formula; symmetry; case; method; remark; CBM depth below vacuum [eV]
Sr5N2Se2; C2/m; (100) slab, 11.5 Å film; HSE; -; 2.14
ordered In0.2Al0.8As0.6Sb0.4; Imm2; (100) slab, 8.4 Å film; r²SCAN; -; 4.05
alpha-ZrI2; P21/m; nanosheet, 1 layer; HSE12; -; 3.57
CaGa2O4; Pna21; (100) slab, 3 O termination above CaO, from the bulk band edges; HSE; -; 2.61
MnInGaF6; P312; (2-1-14) slab, 2 F (out of MnInGaF4) termination above F, MnInGaF2 (out of MnInGaF4) and F, from the bulk band edges; HSE; -; 2.54
In6IrO12; R-3; (10-11) slab, InO2 termination above In, from the bulk band edges; HSE; -; 5.48
Pb2CdO2Cl2; C2/m; (110) slab, Cl termination above PbO, from the bulk band edges; r2SCAN+rVV10; -; 3.83
TbSeO3Cl; Pnma; (010) slab, 3.5 Å film; r²SCAN; -; 4.29
MgZr2O5; Cmcm; (100) slab, MgZr2O5 termination above MgZr2O5, from the bulk band edges; r²SCAN; -; 1.60
ordered Ba0.5Sr0.5WO4; I-4m2; (100) slab, 7.8 Å film; vdW-DF3-opt1; -; 2.71
Rb2PdH4; P42/mnm; (201) slab, H termination above half a layer of Rb, H and Pd, from the bulk band edges; HSE; -; 1.01
CaBiO3; P21/c; (010) slab, O termination above O and CaO, from the bulk band edges; r²SCAN; -; 3.93
In2CrTiF8; P-1; (1-11) surface, ending in half a plane of In2F2 over F, F, F, CrTi, F, F, F and In2F2, from the bulk band edges; r2SCAN+U+rVV10; -; 3.27
Ni2ScSbO6; R3; (11-20) slab, O termination above O, O and Ni2ScSb, from the bulk band edges; r2SCAN+U; -; 3.78
BiMnGeO5; C2/c; (100) surface, ending in O over O and BiMnGeO, from the bulk band edges; r2SCAN+U; -; 4.72
YNbO2(SeO3)2; Cmce; (110) slab, 3 O termination above 3 O and OSe, from the bulk band edges; HSE; -; 4.30
BaAg2SnS4; I222; (001) slab, Ag termination above 2 S, from the bulk band edges; HSE; -; 3.81
ilmenite-type ZnGeO3; -; (10-14) slab, O termination above 2 O, from the bulk band edges; HSE; -; 4.42
CdIn4As4Se; R3m; (11-20) slab, CdIn4As4Se termination above CdIn4As4Se, from the bulk band edges; HSE; -; 4.80
K2Nd(NO3)5·2H2O; Fdd2; (010) slab, H (out of KOH) termination above H, O, KO (out of KOH), N, 2 O, O, O, O, O, N, NdNO, N, O, O, O, O, 2 O, N, KOH, H, O, O, H, KOH and N, from the bulk band edges; r²SCAN; 4f levels left out; 2.03
CdAs2; I4122; (110) slab, half a layer of Cd termination above 2 As, from the bulk band edges; r2SCAN+rVV10; -; 3.80
SnS; -; nanosheet, on the lattice of SnSe; HSE06@PBE; -; 3.23
CaCuP2O7; P21/c; (100) slab, Ca termination above O, from the bulk band edges; HSE; -; 2.39
SrAc2S2H4; I4/mmm; (100) slab, 8.3 Å film; HSE; -; 2.13
α-SrAl2O4; -; (001) slab, SrO termination above SrO, from the bulk band edges; HSE; -; 0.58
CaAl2Si2-type BaMg2As2; -; (10-10) slab, half a layer of Ba termination above MgAs, from the bulk band edges; HSE; -; 1.47
Ga2SnO4; Ama2; (010) slab, Sn termination above 2 O, from the bulk band edges; HSE; -; 2.08
PBr7; Pnma; (111) slab, Br termination above Br and 2 Br, from the bulk band edges; HSE; -; 4.35
defect chalcopyrite ZnIn2Se4; -; (100) slab, Se termination above Se and ZnIn2, from the bulk band edges; HSE; -; 4.97
PaCl5; C2/c; (001) surface, ending in Cl over Cl and PaCl, from the bulk band edges; HSE; -; 5.47
SrY2O4; Pnma; (100) surface, ending in half a plane of Sr over O, from the bulk band edges; r²SCAN; -; -0.45
ZnBe3Se4; P-43m; (110) surface, ending in ZnBeSe2 over Se, from the bulk band edges; r²SCAN; -; 2.84